At the r2SCAN level, Sc4BiPSe2 (P2/m, no. 10) shows a scandium 3d occupation number per atom of 1.9, a normalized first moment of the occupied Sc 3d projected density of states about E_F of -2.95 eV, a bismuth 6s occupation number per atom of 1.6, a normalized first moment of the occupied Bi 6s projected density of states about E_F of -11.57 eV, a bismuth 6p occupation number per atom of 3.9 and a normalized first moment of the occupied Bi 6p projected density of states about E_F of -2.88 eV.
At the r²SCAN+rVV10 level, Mn2HfTe4 (C2/m) shows a Hf quadrupolar coupling constant C_Q (absolute value) of 686 MHz and a position of the highest-frequency peak in the hafnium NQR spectrum of 139 MHz.
At the r2SCAN level, Sc2CoNi3 (R-3m, no. 166) shows a principal EFG component V_zz at the Sc site of 0.50 ×10²¹ V/m², an asymmetry parameter of the electric field gradient at Sc of 0.00, a Sc quadrupolar coupling constant C_Q (absolute value) of 2.66 MHz, a position of the highest-frequency peak in the scandium NQR spectrum of 0.571 MHz, a principal EFG component V_zz at the Co site of 1.87 ×10²¹ V/m² and an asymmetry parameter of the electric field gradient at Co of 0.00.
At the r2SCAN level, Sc2Pt4ZnSi3 (P-4m2, no. 115) shows a Zn quadrupolar coupling constant C_Q (absolute value) of 5.46 MHz and a position of the highest-frequency peak in the zinc NQR spectrum of 1.64 MHz.
According to r²SCAN+rVV10, stannite-type Cu2ZnSiTe4 has a total magnetic moment per atom of 0.00 μB/atom.
According to r2SCAN, HfPd4In3 (I4/mmm, no. 139) has a theoretical E_gap of 0.00 eV.
At the r²SCAN+rVV10 level, BaLaAuSe3 (Cmcm, no. 63) shows a mean atomic volume of 28.2 A^3/atom.
At the r2SCAN level, CaAg4O3 (P-1, no. 2) shows a mean atomic volume of 15.8 A^3/atom.
According to LDA, Ru3PtNi3Ge4 (P3m1, no. 156) has a DOS near E_F (about ±0.4 eV) of 0.743 states/eV per atom.
According to r2SCAN, Fe2Ga5Ge (P-1) has a largest local moment of 2.31 μ_B, a μ_0M of 0.00 T and a modulus of the electron spin polarization P(E_F) of 0.00 %.
According to r2SCAN, CaLa6In5 (Immm, no. 71) has a modulus of rigidity of 13.3 GPa, a modulus of elasticity of 36.4 GPa, a Poisson coefficient of 0.36, a ρ of 6.27 g/cm^3, a bulk modulus (K) of 44.4 GPa and a universal anisotropy index A^U of 11.
According to PBEsol, Y2Pt6Si (C2/m) has an elastic Debye temperature θ_D of 267.0 K.
According to r2SCAN, Ni2PdPt3 (P4/mmm, no. 123) has a Ni 3d partial density of states at the Fermi level per eV per Ni atom of 1.02, a Pd 4d partial density of states at the Fermi level per eV per Pd atom of 0.68 and a Pt 5d partial density of states at the Fermi level per eV per Pt atom of 0.59.
At the r²SCAN+rVV10 level, KLiSbCl6 (P-31c, no. 163) shows a μ_Sb of 0.19 μ_B and a μ_Cl of 0.11 μ_B.
At the r2SCAN level, Sr3Th2PuN6 (C2/m) shows a shortest Pu–N bond length of 2.41 Å, a shortest Th–N bond length of 2.48 Å and a shortest Sr–N bond length of 2.72 Å.
According to r2SCAN, ZrNiCuAl (P-3m1) has a bulk modulus B of 148 GPa.
According to PBEsol, NbVF6 (I4/mmm, no. 139) (-0.5% uniaxial deformation along [110]) has a DOS near E_F (about ±0.4 eV) of 0.523 states/eV per atom, a largest normal-mode wavenumber at the simulation cell's Brillouin-zone center of 553.4 1/cm, a largest local spin magnetic moment μ_spin of 1.978 μ_B, a strain energy E_s of 0.311 meV atom⁻¹ and a uniaxial stress (tension positive) of -1.278 GPa.
At the r²SCAN+rVV10 level, C9H13ClO4 (P2_1, no. 4) shows a hull distance of 193 meV atom⁻¹, a cohesive energy of 4.56 eV/atom and a ρ of 1.50 g/cm^3.
According to r2SCAN, a (100)-oriented YScZnGa surface (F-43m, no. 216) (outermost layer ZnGa, subsurface YSc and, on the other side, outermost layer YSc, subsurface ZnGa) has a mean specific surface energy of 1.52 J m⁻² and a mean surface stress (f_xx + f_yy)/2 (tension positive) of 0.9 N/m.
At the HSE06 level, a (10-1)-oriented alpha-magnesium pyrovanadate surface (outermost layer O, subsurface O, O and MgV, from the bulk band edges) shows a surface ionization potential (IP) of 9.02 eV.
According to r²SCAN+U, Li7Ni5O12 (C2, no. 5) has an average electron effective mass of 13.00 m₀.
According to r²SCAN+rVV10, TeOF2 (P2_1, no. 4) has a hull distance of 0.0 meV atom⁻¹, a cohesive energy of 3.65 eV/atom, a ρ of 5.16 g/cm^3 and a ΔE_f with SOC of -1.850 eV/atom.
At the r2SCAN level, Li2Y2NpS6 (C2/m, no. 12) shows a hull distance of 28 meV atom⁻¹, a cohesive energy of 5.07 eV/atom, a ρ of 4.14 g/cm^3 and a ΔE_f with SOC of -2.028 eV/atom.
At the HSE06 level, Na2CaGdF8 (I-4m2, no. 119) shows a theoretical band gap in one spin channel of 9.70 eV.
At the r2SCAN level, ScCuAl (Imma, no. 74) shows a ρλ product along the least favorable axis of 12.8 ×10⁻¹⁶ Ω m².
At the r2SCAN level, ZrNiPdAl (P-3m1, no. 164) shows a zirconium 4d occupation number per atom of 3.0, a normalized first moment of the occupied Zr 4d projected density of states about E_F of -2.43 eV, a nickel 3d occupation number per atom of 8.8, a normalized first moment of the occupied Ni 3d projected density of states about E_F of -2.18 eV, a palladium 4d occupation number per atom of 9.2 and a normalized first moment of the occupied Pd 4d projected density of states about E_F of -3.90 eV.
According to r²SCAN+U, FeInF6 (P-31c, no. 163) has a B/G ratio of 1.41, a v_l of 4.41 km s⁻¹, a shear wave velocity of 2.66 km s⁻¹, a Debye-averaged speed of sound of 2.94 km s⁻¹, a Debye temperature T_D of 371 K and a glass limit of κ_lat of 0.97 W m-1 K-1.
According to HSE06, CuBrCl (Cmc2_1, no. 36) has a theoretical min. direct gap of 2.43 eV.
At the HSE06 level, ScNi4Ga (Cmmm, no. 65) shows a DOS near E_F (about ±0.2 eV) of 0.358 states/eV per atom.
At the r²SCAN+U level, Ni(BF4)F (C2/c, no. 15) shows a VB1–VB2 splitting in the spin channel of the VBM of 0.01 eV.
According to HSE06 with spin–orbit coupling, the AlxGa1−xAs (x = 0.3125)/AlxGa1−xAs (x = 0.5625) heterojunction on a (110) GaAs substrate has an E_c(Al0.5625Ga0.4375As) - E_c(Al0.3125Ga0.6875As) of 0.082 eV, an E_v(Al0.3125Ga0.6875As) - E_v(Al0.5625Ga0.4375As) of 0.142 eV, a theoretical band gap of Al0.3125Ga0.6875As of 1.719 eV and a theoretical band gap of Al0.5625Ga0.4375As of 1.943 eV.
At the r²SCAN+U shifted to the HSE06 gap level, CoTi4(PO4)6 (R-3, no. 148) shows a static index of refraction (electronic only) of 1.83, a high-frequency dielectric constant of 3.35, a n at 589 nm of 1.88, an optical anisotropy Δn in the long-wavelength limit of 0.010, an optical birefringence at 589 nm of 0.014 and an Abbe number V_d of 24.